Calculated properties

cubic LiZrRhGe (space group F-43m); WC; unit cell volume 239.1 Å³; number of atoms in the cell 16
rhombohedral MgSn4Se5 (space group R-3m); r²SCAN+rVV10; unit-cell volume (hexagonal axes) 770.7 Å³; number of atoms in the cell 30
Ga4AsSb3 (space group Cm); r2SCAN meta-GGA; unit cell volume 436.2 Å³; number of atoms in the cell 16
rhombohedral Ga5Al2As4Sb3 (space group R3m); HSE12s; conventional cell volume (hexagonal axes, 42 atoms) 1069 Å³
monoclinic TiSi8N12 (space group Pm); r2SCAN meta-GGA; volume of the unit cell 451.5 Å³; number of formula units Z 2
rock-salt BaO (space group Fm-3m); r²SCAN+D3; unit cell volume (Z = 4) 168.6 Å³
Pt4Cu7 (space group P-1); r2SCAN meta-GGA; unit cell volume 143.8 Å³; number of atoms in the cell 11
PtCu4Ni2 (space group P-1); DFT (PBEsol); conventional cell volume (Z = 1) 81.34 Å³
orthorhombic ZrP2 (space group Pnma); r²SCAN+rVV10; unit cell volume (12 atoms) 200.6 Å³; volume per atom 16.72 Å³
tetragonal InGa2AlP4 (space group P-42m); MS2; cell volume V 174.3 Å³; number of atoms in the cell 8; volume per atom 21.79 Å³
trigonal In2GaNAs2 (space group P3m1); r2SCAN meta-GGA; unit cell volume 266.3 Å³; number of atoms in the cell 12
fluorite-type SrCl2 (space group Fm-3m); DFT-LDA; unit-cell volume 317.5 Å³; number of formula units Z 4
monoclinic Cs2PtH4F10 (space group P21/c); r2SCAN meta-GGA; volume of the conventional unit cell (34 atoms) 510.0 Å³; volume per atom 15.00 Å³
rhombohedral Re3S2Br5 (space group R3); DFT (PBE); unit cell volume (hexagonal axes) 2071 Å³; number of formula units Z 6
monoclinic TaNbMo2C4 (space group Cm); DFT (PBEsol); unit cell volume 171.7 Å³; number of atoms in the cell 16
RhSb3 (space group Im-3); DFT (PBE); unit cell volume (Z = 8) 823.7 Å³